{"compound": "cadmium zinc oxide (CdZnO2)", "space_group": "Pmn21", "method": "PBEsol", "volume of the conventional unit cell [Å³]": 109.3, "number of formula units Z": 2}
{"compound": "tantalum niobium nitride (TaNb2N3)", "space_group": "Immm", "method": "PBE", "volume of the conventional unit cell [Å³]": 131.9, "number of formula units Z": 2}
{"compound": "cobalt boride (Co4B3)", "space_group": "C2/c", "method": "PBEsol", "volume of the conventional unit cell (Z = 4) [Å³]": 224.8}
{"compound": "Sr4SiGeO8", "space_group": "F222", "method": "PBEsol", "volume of the conventional unit cell [Å³]": 861.2, "number of formula units Z": 4}
{"compound": "AlZr3Si2Se3", "space_group": "P21/m", "method": "r2SCAN", "volume of the conventional unit cell [Å³]": 341.6, "number of formula units Z": 2}
{"compound": "rubidium tin oxide (Rb2Sn2O3)", "space_group": "R-3m", "method": "PBE", "volume of the conventional unit cell (hexagonal axes) [Å³]": 516.9, "number of formula units Z": 3}
{"compound": "CoNi3B2", "space_group": "Fmm2", "method": "PBE", "volume of the conventional unit cell [Å³]": 210.0, "number of atoms in the cell": 24}
{"compound": "calcium platinum oxide (CaPt3O6)", "space_group": "Cmmm", "method": "r2SCAN", "volume of the conventional unit cell [Å³]": 237.6, "number of formula units Z": 2}
{"compound": "rhodium silicide (Rh2Si)", "space_group": "Pnma", "method": "revTPSS", "volume of the conventional unit cell (Z = 4) [Å³]": 155.2, "volume per atom [Å³]": 12.93}
{"compound": "GeSb2PTeI3", "space_group": "R3m", "method": "rev-vdW-DF2", "volume of the conventional unit cell (hexagonal axes, 24 atoms) [Å³]": 773.0}
{"compound": "intermetallic Ta4Co3", "space_group": "P6/mmm", "method": "r2SCAN+rVV10", "volume of the conventional unit cell (Z = 1) [Å³]": 101.1}
{"compound": "TlCo3TeO8", "space_group": "R-3m", "method": "r2SCAN+rVV10", "volume of the conventional unit cell (hexagonal axes) [Å³]": 567.8, "number of formula units Z": 3}